Calculated properties

MgPd₃Sn intermetallic in #63
functional: r2SCAN
volume of the unit cell (Z = 4): 325.8 Å³

B4PAs2Sb in Cm
functional: PET-MAD-S 1.6 (machine-learned potential)
volume of the unit cell: 226.1 Å³
number of formula units Z: 2

C18H10F2N2O4 in P21/c
functional: r2SCAN+rVV10
volume of the unit cell: 693.4 Å³
number of atoms in the cell: 72

tin zirconium tungsten sulfide (SnZr₂WS₈) in #156
functional: rev-vdW-DF2
volume of the unit cell: 254.9 Å³
number of atoms in the cell: 12
volume per atom: 21.24 Å³

MgZrGa₂ intermetallic in #123
functional: r2SCAN
volume of the unit cell: 71.28 Å³
number of formula units Z: 1

Au₃Cu₃Sn₂ intermetallic in #47
functional: PBEsol
volume of the unit cell (Z = 1): 129.9 Å³

KYC₂N₄ in #60
functional: r2SCAN
volume of the unit cell (Z = 4): 517.4 Å³
volume per atom: 16.17 Å³

MgScZn intermetallic in #129
functional: r2SCAN
volume of the unit cell: 118.8 Å³
number of atoms in the cell: 6

YRh4Cd in F-43m
functional: r2SCAN
volume of the unit cell: 405.4 Å³
number of formula units Z: 4
volume per atom: 16.89 Å³

Ru₄AgGa₅ intermetallic in #123
functional: SG4
volume of the unit cell (Z = 1): 139.1 Å³

Cd2Zn2S3Se in Cm
functional: HSE06
volume of the unit cell: 375.1 Å³
number of formula units Z: 2
volume per atom: 23.44 Å³

Hf2VAl in P4/mmm
functional: SevenNet-l3i5 (machine-learned potential)
volume of the unit cell (Z = 1): 72.38 Å³

Ag2Al2STe3 in P1
functional: HSE06
volume of the unit cell: 225.4 Å³
number of formula units Z: 1
volume per atom: 28.17 Å³

In₄SbTe₃ in #139
functional: r2SCAN
volume of the unit cell: 473.3 Å³
number of formula units Z: 2

zirconium nickel silicide (ZrNi₆Si₆) in #191
functional: GFN1-xTB (tight binding)
volume of the unit cell: 184.5 Å³
number of formula units Z: 1
volume per atom: 14.19 Å³

MnZnSeTe in P3m1
functional: PBE
remark: not the ground state
volume of the unit cell: 87.55 Å³
number of atoms in the cell: 4